First-principles data

| crystal | space group | functional | result |
|---|---|---|---|
| LiMg2Cr8GaC4 | #40 | DFT-r2SCAN | unit cell volume (Z = 4) 777.6 Å³ |
| MgHgO2 | P3m1 | DFT-PBEsol | unit cell volume (4 atoms) 57.48 Å³; volume per atom 14.37 Å³ |